Simulation summary

Formula & Space group & Case & Functional & Remark & Result \\
\hline
Cs2LaRuO6 & I4/mmm & - & WC & - & density of states within about 0.4 eV of the Fermi level 0.537 states/eV per atom \\
In2SnGeP4 & Fmm2 & - & DFT-r2SCAN & metallic, and in good metals electrons carry most of the heat & bulk over shear modulus 1.73; longitudinal sound speed 4.61 km/s; transverse sound speed 2.64 km/s; mean sound speed 2.93 km/s; Debye temperature 302 K; minimum lattice thermal conductivity 0.66 W/(m K) \\
CdBeTe$_2$ & Pna2$_1$ & He interstitial ($\mathrm{He_{i}}$) & r²SCAN+rVV10 & - & binding energy of one added He atom -0.41 eV; volume that one added He atom takes up 3.8 Å³; change of the cell's net moment with one He atom added 0.00 μB \\
La$_2$AsN & R-3m & - & r²SCAN+rVV10 & - & shear modulus 43 GPa; Young's modulus 111 GPa \\
Cs3US4 & P2/c & - & r²SCAN+rVV10 & - & electron density of states mass 20 m_e; effective density of conduction states at 300 K 2.3e+21 per cm³; distance to the next conduction band of its spin 0.06 eV; hole density of states mass 15 m_e; effective density of valence states at 300 K 1.5e+21 per cm³; distance to the next valence band of its spin 0.44 eV \\
Ca$_2$BiF & P2$_1$/c & antisite Bi on the F sublattice ($\mathrm{Bi_{F}}$) & r²SCAN+rVV10 with HSE06 band edges & - & transition level above valence band (+2/+1) 0.19 eV; transition level below conduction band (+2/+1) 1.37 eV; transition level above valence band (+1/0) 0.25 eV; transition level below conduction band (+1/0) 1.31 eV; transition level above valence band (0/-1) 1.21 eV; transition level below conduction band (0/-1) 0.35 eV \\
ordered In$_{0.75}$Al$_{0.25}$N & Cm & - & DFT-r2SCAN & - & powder d 22.6 pm/V; largest d with pump and harmonic polarised alike 34.1 pm/V; Miller ratio 0.119 pm/V \\
Hf$_3$ZrN & Pm-3m & - & DFT-r2SCAN & - & volume 18 Å³ per atom \\